Simulation summary

r²SCAN run on orthorhombic Ti5Ru6Sn (Immm, no. 71) finished: colour parameter L* = 81, a* (CIELAB colour) = -1, CIELAB b* (+ yellow, − blue) = -1, CIELAB chroma C* = 1
r²SCAN run on orthorhombic La2NiAu3 (Pmm2, no. 25) finished: colour parameter L* = 75, a* (CIELAB colour) = 3, CIELAB b* (+ yellow, − blue) = -1, CIELAB chroma C* = 3
r²SCAN run on V8Al4C3N (P-3m1) finished: colour parameter L* = 73, a* (CIELAB colour) = -4, CIELAB b* (+ yellow, − blue) = -4, CIELAB chroma C* = 5
r²SCAN run on LaCu9Zn3 (C2/m) finished: colour parameter L* = 85, a* (CIELAB colour) = 5, CIELAB b* (+ yellow, − blue) = 8, CIELAB chroma C* = 9
r²SCAN run on trigonal Zr8In2C3N3 (P-3m1, no. 164) finished: colour parameter L* = 79, a* (CIELAB colour) = -2, CIELAB b* (+ yellow, − blue) = 7, CIELAB chroma C* = 7
r²SCAN run on V5CP2 (Pbam) finished: colour parameter L* = 81, a* (CIELAB colour) = 0.00, CIELAB b* (+ yellow, − blue) = 2, CIELAB chroma C* = 2
r²SCAN run on orthorhombic ScMg3Ag2 (Pmc21, no. 26) finished: colour parameter L* = 86, a* (CIELAB colour) = 1, CIELAB b* (+ yellow, − blue) = 2, CIELAB chroma C* = 2
r²SCAN run on hexagonal SmCdGa (P-62m, no. 189) finished: colour parameter L* = 80, a* (CIELAB colour) = -3, CIELAB b* (+ yellow, − blue) = -1, CIELAB chroma C* = 3
r²SCAN run on orthorhombic La3Au2Zn3 (Cmcm, no. 63) finished: colour parameter L* = 82, a* (CIELAB colour) = 1, CIELAB b* (+ yellow, − blue) = 9, CIELAB chroma C* = 9
r²SCAN run on SrPd3Ge (Imma) finished: colour parameter L* = 76, a* (CIELAB colour) = 1, CIELAB b* (+ yellow, − blue) = -1, CIELAB chroma C* = 2
r²SCAN run on hexagonal ScMg6Ag (P-6m2, no. 187) finished: colour parameter L* = 87, a* (CIELAB colour) = -1, CIELAB b* (+ yellow, − blue) = 1, CIELAB chroma C* = 2
r²SCAN run on trigonal BaCaCu2Zn2 (P-3m1, no. 164) finished: colour parameter L* = 86, a* (CIELAB colour) = -5, CIELAB b* (+ yellow, − blue) = 3, CIELAB chroma C* = 6
r²SCAN run on ScRhPtCu (F-43m) finished: colour parameter L* = 82, a* (CIELAB colour) = -1, CIELAB b* (+ yellow, − blue) = 11, CIELAB chroma C* = 11
r²SCAN run on Ru2ZnSb (Fm-3m) finished: colour parameter L* = 76, a* (CIELAB colour) = -8, CIELAB b* (+ yellow, − blue) = 2, CIELAB chroma C* = 8
r²SCAN run on orthorhombic Nb2B3 (Cmcm, no. 63) finished: colour parameter L* = 78, a* (CIELAB colour) = 0.00, CIELAB b* (+ yellow, − blue) = 3, CIELAB chroma C* = 3
r2SCAN+rVV10 run on orthorhombic Y4AlTe3 (Cmmm, no. 65) finished: colour parameter L* = 63, a* (CIELAB colour) = 1, CIELAB b* (+ yellow, − blue) = 5, CIELAB chroma C* = 5
r²SCAN run on Ti5Mn4In (P4/mmm) finished: colour parameter L* = 78, a* (CIELAB colour) = 0.00, CIELAB b* (+ yellow, − blue) = 2, CIELAB chroma C* = 2
r²SCAN run on orthorhombic Hf3RhC (Cmcm, no. 63) finished: colour parameter L* = 77, a* (CIELAB colour) = 0.00, CIELAB b* (+ yellow, − blue) = 4, CIELAB chroma C* = 4
r²SCAN run on YB6 (Pm-3m) finished: colour parameter L* = 44, a* (CIELAB colour) = -3, CIELAB b* (+ yellow, − blue) = -23, CIELAB chroma C* = 23
r2SCAN+rVV10 run on SrYbCd2Bi4 (I4mm) finished: colour parameter L* = 75, a* (CIELAB colour) = 0.00, CIELAB b* (+ yellow, − blue) = -7, CIELAB chroma C* = 7
r2SCAN+rVV10 run on tetragonal Ba10As4O3 (I4/mmm, no. 139) finished: colour parameter L* = 59, a* (CIELAB colour) = -3, CIELAB b* (+ yellow, − blue) = -7, CIELAB chroma C* = 8
r²SCAN run on orthorhombic CaCu2AgAl2 (Cmmm, no. 65) finished: colour parameter L* = 81, a* (CIELAB colour) = -2, CIELAB b* (+ yellow, − blue) = 9, CIELAB chroma C* = 9
r²SCAN run on orthorhombic MgNiB4 (Pbam, no. 55) finished: colour parameter L* = 70, a* (CIELAB colour) = 0.00, CIELAB b* (+ yellow, − blue) = -1, CIELAB chroma C* = 1
r²SCAN run on orthorhombic TcAl6 (Cmcm, no. 63) finished: colour parameter L* = 79, a* (CIELAB colour) = 1, CIELAB b* (+ yellow, − blue) = -1, CIELAB chroma C* = 2